Computed values

We ran r²SCAN+U on Li3Ni2O6Sb (C2/m) and found that its electron effective mass at 5° from the normal to the bc plane is 0.50 m_0, its me*[010] is 0.51 m_0 and its electron effective mass me* at 5° from c is 0.60 m_0.
When Al5Co2 (P63/mmc) is measured, the formation enthalpy is -70 kcal/mol (hexagonal). When Al5Co2 (P63/mmc) is calculated with SevenNet-0 (machine-learned potential), the formation energy per atom is -0.5 eV per atom.
When interstitial F in SrSc2F8 (C2/m) (in the growth that favours it most) is calculated with r²SCAN with HSE06 band edges, the defect formation energy ΔHD,q (q = +1, EF = EV) is 1.51 eV, the defect formation energy ΔHD,q (q = 0, EF = EV) is 2.70 eV and the defect formation energy ΔHD,q (q = -1, EF = EV) is 4.87 eV.
We ran DFT-r2SCAN on As2FeMn2 (Ibam) and found that its Mn atomic magnetic moment μ(Mn) is 4.11 Bohr magnetons, its Fe atomic magnetic moment μ(Fe) is -2.59 Bohr magnetons and its As atomic magnetic moment μ(As) is -0.05 Bohr magnetons.